Computed values

We ran r²SCAN on orthorhombic Al2Au5Ag (Immm, #71) and found that its plasma frequency is 6.99 eV, its rms Fermi velocity is 10.9 ×10⁵ m/s, its resistivity times mean free path is 11.5 ×10⁻¹⁶ Ω m², its lowest plasma frequency is 6.49 eV, its highest plasma frequency is 7.39 eV and its resistivity times mean free path along best axis is 10.5 ×10⁻¹⁶ Ω m².

We ran r²SCAN on tetragonal Pd14NbTi (P4/mmm, #123) and found that its plasma frequency is 4.02 eV, its rms Fermi velocity is 3.09 ×10⁵ m/s, its resistivity times mean free path is 12.0 ×10⁻¹⁶ Ω m², its lowest plasma frequency is 3.31 eV, its highest plasma frequency is 4.33 eV and its resistivity times mean free path along best axis is 11.0 ×10⁻¹⁶ Ω m².

When hexagonal Mg3Ca5Sr (P6_3/mcm, #193) is calculated with r²SCAN, the plasma frequency is 3.02 eV, the rms Fermi velocity is 3.81 ×10⁵ m/s, the resistivity times mean free path is 22.4 ×10⁻¹⁶ Ω m², the lowest plasma frequency is 2.81 eV, the highest plasma frequency is 3.40 eV and the resistivity times mean free path along best axis is 17.2 ×10⁻¹⁶ Ω m².

We ran r²SCAN+rVV10 on LaSn2Se4 (Cmcm) and found that its plasma frequency is 2.40 eV, its rms Fermi velocity is 3.52 ×10⁵ m/s, its resistivity times mean free path is 33.5 ×10⁻¹⁶ Ω m², its lowest plasma frequency is 2.15 eV, its highest plasma frequency is 2.62 eV and its resistivity times mean free path along best axis is 30.3 ×10⁻¹⁶ Ω m².

When tetragonal AuIr2Hf (P4/mmm, #123) is calculated with r²SCAN, the plasma frequency is 4.32 eV, the rms Fermi velocity is 3.81 ×10⁵ m/s, the resistivity times mean free path is 11.3 ×10⁻¹⁶ Ω m², the lowest plasma frequency is 3.85 eV, the highest plasma frequency is 4.53 eV and the resistivity times mean free path along best axis is 10.5 ×10⁻¹⁶ Ω m².

When hexagonal Bi2In6Pt (P-62m, #189) is calculated with r²SCAN+rVV10, the plasma frequency is 5.01 eV, the rms Fermi velocity is 7.89 ×10⁵ m/s, the resistivity times mean free path is 16.2 ×10⁻¹⁶ Ω m², the lowest plasma frequency is 4.43 eV, the highest plasma frequency is 5.28 eV and the resistivity times mean free path along best axis is 14.7 ×10⁻¹⁶ Ω m².

When IrPt2 (P-3m1) is calculated with r²SCAN, the plasma frequency is 7.68 eV, the rms Fermi velocity is 4.91 ×10⁵ m/s, the resistivity times mean free path is 4.55 ×10⁻¹⁶ Ω m², the lowest plasma frequency is 7.29 eV, the highest plasma frequency is 7.86 eV and the resistivity times mean free path along best axis is 4.48 ×10⁻¹⁶ Ω m².

We ran r²SCAN on rhombohedral Ag2MgBa (R-3m, #166) and found that its plasma frequency is 4.86 eV, its rms Fermi velocity is 6.96 ×10⁵ m/s, its resistivity times mean free path is 15.9 ×10⁻¹⁶ Ω m², its lowest plasma frequency is 3.41 eV, its highest plasma frequency is 5.45 eV and its resistivity times mean free path along best axis is 13.4 ×10⁻¹⁶ Ω m².

We ran r²SCAN on orthorhombic Rh5RuHf6 (Cmmm, #65) and found that its plasma frequency is 5.41 eV, its rms Fermi velocity is 4.83 ×10⁵ m/s, its resistivity times mean free path is 8.61 ×10⁻¹⁶ Ω m², its lowest plasma frequency is 4.82 eV, its highest plasma frequency is 5.68 eV and its resistivity times mean free path along best axis is 8.00 ×10⁻¹⁶ Ω m².

When rhombohedral Al2InPdSc4 (R-3m, #166) is calculated with r²SCAN, the plasma frequency is 3.20 eV, the rms Fermi velocity is 4.00 ×10⁵ m/s, the resistivity times mean free path is 20.6 ×10⁻¹⁶ Ω m², the lowest plasma frequency is 3.11 eV, the highest plasma frequency is 3.24 eV and the resistivity times mean free path along best axis is 19.8 ×10⁻¹⁶ Ω m².

We ran r²SCAN on tetragonal AuNb3 (P4/mmm, #123) and found that its plasma frequency is 5.12 eV, its rms Fermi velocity is 4.67 ×10⁵ m/s, its resistivity times mean free path is 9.24 ×10⁻¹⁶ Ω m², its lowest plasma frequency is 4.93 eV, its highest plasma frequency is 5.48 eV and its resistivity times mean free path along best axis is 8.29 ×10⁻¹⁶ Ω m².

When orthorhombic AuPd2La (Pmma, #51) is calculated with r²SCAN, the plasma frequency is 3.27 eV, the rms Fermi velocity is 5.62 ×10⁵ m/s, the resistivity times mean free path is 27.3 ×10⁻¹⁶ Ω m², the lowest plasma frequency is 3.19 eV, the highest plasma frequency is 3.38 eV and the resistivity times mean free path along best axis is 26.5 ×10⁻¹⁶ Ω m².

When hexagonal Co3MgB2 (P6/mmm, #191) is calculated with r²SCAN, the plasma frequency is 3.90 eV, the rms Fermi velocity is 4.76 ×10⁵ m/s, the resistivity times mean free path is 15.7 ×10⁻¹⁶ Ω m², the lowest plasma frequency is 3.63 eV, the highest plasma frequency is 4.40 eV and the resistivity times mean free path along best axis is 13.2 ×10⁻¹⁶ Ω m².

When triclinic Pt2Ca13 (P-1, #2) is calculated with r²SCAN, the plasma frequency is 2.36 eV, the rms Fermi velocity is 3.05 ×10⁵ m/s, the resistivity times mean free path is 29.5 ×10⁻¹⁶ Ω m², the lowest plasma frequency is 2.25 eV, the highest plasma frequency is 2.44 eV and the resistivity times mean free path along best axis is 26.8 ×10⁻¹⁶ Ω m².

We ran r²SCAN+rVV10 on Ba2BiSb2 (P4/mbm) and found that its plasma frequency is 2.99 eV, its rms Fermi velocity is 4.64 ×10⁵ m/s, its resistivity times mean free path is 27.9 ×10⁻¹⁶ Ω m², its lowest plasma frequency is 2.36 eV, its highest plasma frequency is 3.25 eV and its resistivity times mean free path along best axis is 25.2 ×10⁻¹⁶ Ω m².

When orthorhombic AlCu3 (Pmmn, #59) is calculated with r²SCAN, the plasma frequency is 8.07 eV, the rms Fermi velocity is 9.85 ×10⁵ m/s, the resistivity times mean free path is 7.84 ×10⁻¹⁶ Ω m², the lowest plasma frequency is 7.42 eV, the highest plasma frequency is 8.95 eV and the resistivity times mean free path along best axis is 6.75 ×10⁻¹⁶ Ω m².